Formula & Symmetry & Theory & Unit-cell volume (Z = 2) [Å³] & Volume per atom [Å³] \\
\hline
monoclinic K$_{2}$O$_{11}$P$_{4}$ & C2 & DFT (PBEsol) & 555.6 & 16.34 \\